[r²SCAN] Sc2OsPt3Zn2 (space group R3m): magnetic moment = 0.00 μB/formula unit
[r²SCAN] Co5Ni3 (space group Im-3m): net magnetic moment = 11.86 μB/formula unit
[r²SCAN] hexagonal In2CoTi6 (space group P-62m): net magnetic moment = 0.00 μB per formula unit
[r2SCAN+U] trigonal TaNi2Bi3O9 (space group P-3m1): net magnetic moment = 0.00 μB per formula unit
[r2SCAN+rVV10] tetragonal EuLaTe4 (space group P4mm): total spin moment per formula unit = 6.57 μB
[r2SCAN+rVV10] Hg3Te2I2 (space group Cmm2): total spin moment = 0.00 μB/formula unit
[r²SCAN] CaPt3Ge (space group P4mm): magnetic moment per formula unit = 0.00 μB
[r²SCAN] tetragonal Ga5TiSc4 (space group P4/mmm): total magnetic moment = 0.00 μB per formula unit
[r2SCAN+rVV10] monoclinic HgCuK2I5 (space group Cc): net moment = 0.00 μB/formula unit
[HSE] Rb2Na2CeO4 (space group C2/m): total magnetic moment per formula unit = 0.00 μ_B
[GGA-PBEsol] Co5Ni2 (space group C2/m): total magnetic moment = 9.42 μB per formula unit
[r2SCAN+rVV10] tetragonal SnZnNa2O4 (space group I-4): net moment = 0.00 μB/formula unit
[r²SCAN] orthorhombic Pt5RuNi5Co (space group Pmmm): net moment per formula unit = 10.58 μB
[r²SCAN] Sc7NCl12 (space group R-3): total magnetic moment per formula unit = 0.01 μB
[r2SCAN+rVV10] Zn2Nb2Se5 (space group P3) (remark: the magnetic order is undecided): total magnetic moment = 0.85 μB per formula unit
[rev-vdW-DF2] cubic YbB6 (space group Pm-3m): magnetic moment = 0.00 μB per formula unit
[HSE] rhombohedral NaScC2O6 (space group R-3): total magnetic moment = 0.00 μB per formula unit
[r2SCAN+rVV10] BaPd2Zn2 (space group I4/mmm): magnetic moment = 0.00 μB per formula unit
[vdW-DF-cx] La2Ru3Fe3Si4 (space group P2/m) (remark: another spin order may be lower): magnetic moment = 3.90 μB per formula unit
[GGA-PBE] monoclinic Sr2Cu3O8B2 (space group C2/m): magnetic moment = 1.00 μB/formula unit
[r2SCAN+D4] calcite-type AlBO3 (space group R-3c): net magnetic moment = 0.00 μB per formula unit
[r²SCAN] Ni3Rh2AgGa4Bi (space group Cmcm): magnetic moment = 0.00 μB per formula unit
[r2SCAN+rVV10] trigonal SnMgAcH (space group P3m1): magnetic moment per formula unit = 0.00 μB
[r²SCAN] tetragonal Sn2Au2ThCa (space group P-4m2): net magnetic moment = 0.00 μB/formula unit
[r2SCAN+rVV10] tetragonal CaCsPO4 (space group I-4): total magnetic moment = 0.00 μB per formula unit
[PBE+D3(BJ)] trigonal VW3Se6Te2 (space group P3m1) (remark: another spin order may be lower): magnetic moment = 0.84 μB per formula unit
[r²SCAN] triclinic CaTiSi2O7·3H2O (space group P1): total spin moment per formula unit = 0.00 μB
[revPBE+D3] hexagonal Mn2Nb (space group P6_3/mmc) (remark: in its own antiferromagnetic order): total magnetic moment = 0.00 μB per formula unit
[r2SCAN+rVV10] CaP4O11 (space group P21/c): magnetic moment per formula unit = 0.00 μB
[r2SCAN+rVV10] La12Sn5S28 (space group P1): total magnetic moment = 0.00 μB/formula unit
[r2SCAN+rVV10] triclinic RuCrO5 (space group P1): total spin moment per formula unit = 0.00 μB
[r²SCAN] rhombohedral Zn2HfMg (space group R-3m) (remark: the magnetic order is undecided): magnetic moment = 0.00 μB per formula unit